Simulation summary

Within SCAN, ordered W0.25Mo0.75S0.25Se1.75 [P3m1, No. 156] (at a pressure of 3 GPa) is found to have a calculated band gap Eg of 0.7 eV.